Crystal  Space group  Theory  Volume of the conventional unit cell [Å³]  Number of formula units Z
Al<sub>2</sub>PAs  Pmn2<sub>1</sub>, orthorhombic  MACE-MPA-0 (machine-learned potential)  175.5  2
Ti<sub>2</sub>Rh<sub>4</sub>SiGe  Cmmm, orthorhombic  OFR2  219.5  2